Calculated properties

1. ReNpUB6 in Pbam, orthorhombic: r²SCAN magnetic moment per atom 0.00 Bohr magnetons per atom